Computed values

formula & symmetry & case & method & result \\
\hline
AgInTeSe & I2_12_12_1, #24 & Ag_In + In_Ag antisite pair, charge: 0 & r²SCAN+rVV10 & site-exchange energy for two neighboring atoms 0.89 eV \\
CePu2N4 & Fd-3m, #227 & - & r²SCAN & largest sphere-integrated spin magnetisation 3.54 Bohr magnetons \\
BaSrGa6AlIn & Imm2, #44 & (010)-plane biaxial strain: +2% & r²SCAN & distance from In to its farthest first-shell neighbor 2.822 Å; ε⊥ (normal to the (010) plane) -1.528 % \\
Ni12IrZn3 & P4/mmm, #123 & - & r²SCAN + spin-orbit coupling & spin magnetization 0.45 T \\
Y5BSe4 & I4/m, #87 & - & GGA-PBEsol & enthalpy of formation -1.61 eV atom⁻¹ \\
TiRhCoZn & F-43m, #216 & 20 GPa & r²SCAN & lowest q = 0 optical phonon frequency ν_opt (minus sign if imaginary) 257.9 cm^-1 \\
Cu2Fe3V(PO4)6 & P1, #1 & - & r²SCAN+U & P 3p PDOS per atom integrated over occupied states 1.0; occupied P 3p band centre relative to the VBM -5.32 eV; O 2p PDOS per atom integrated over occupied states 5.1; occupied O 2p band centre relative to the VBM -3.15 eV \\
GaCr2Se4 & Fd-3m, #227 & - & r²SCAN & magnetic polarization J 0.52 T; Fermi-level spin polarization 70 % \\
Ta4AuSiC2 & P-6m2, #187 & - & r²SCAN & incompressibility 234 GPa \\
alpha-Pt2Si & - & - & PBEsol + spin-orbit coupling & electron-phonon coupling strength 0.27; partial λ of the lowest three phonon branches relative to λ_tot 72 %; superconducting critical temperature Tc 0.00 K; superconducting Tc from anisotropic theory 0.13 K; renormalized Sommerfeld coefficient γ0(1 + λep) 2.4 mJ/(K² mol of formula units); N(EF) for both spins 0.26 per eV per atom \\
MgRhSn & P-62m, #189 & - & r²SCAN & real part of the relative permittivity at 633 nm -6.2; Im(ε) at 633 nm 15 \\
HfCu6Ga6 & Immm, #71 & - & r²SCAN & spectral position of the reflectivity minimum 480 nm; reflectance at the dip minimum 55 % \\